According to r²SCAN+rVV10, Nb2O7Ru (space group C2/m, no. 12) has a unit cell volume (Z = 6) of 800.4 Å³.
At the PET-MAD-S 1.6 (machine-learned potential) level, N3NbTi2 (space group I4/mmm, no. 139) shows a cell volume V (12 atoms) of 119.7 Å³ and a volume per atom of 9.977 Å³.
At the MACE-MPA-0+D3(BJ) (machine-learned potential) level, ZnAl2HfN4 (space group Pm) shows a volume of the unit cell of 95.10 Å³ and a number of atoms in the cell of 8.
According to r2SCAN, CrNi5 (space group P4/mmm, no. 123) has a cell volume (Z = 1) of 63.75 Å³.